Simulation summary

r2SCAN meta-GGA predicts that geikielite (magnesium titanate) (space group No. 148) has a G of 95 GPa and a Young's modulus (Y) of 242 GPa.

r2SCAN meta-GGA gives Ni4Cu3Al (space group I4/mmm) a G of 68 GPa and a Young's modulus (Y) of 183 GPa.

r2SCAN meta-GGA predicts that YScFe2Ge2C (space group Cm) has a G of 68.3 GPa, a Young's modulus (Y) of 171 GPa, a transverse contraction ratio of 0.25, a ρ of 6.08 g/cm³, a bulk modulus (K) of 114 GPa and an A^U of 0.55.

r2SCAN meta-GGA gives Mg3Ni2Pd (space group P4/mmm) a G of 47.2 GPa, a Young's modulus (Y) of 122 GPa, a transverse contraction ratio of 0.29, a ρ of 5.70 g/cm³, a bulk modulus (K) of 98.6 GPa and an A^U of 1.7.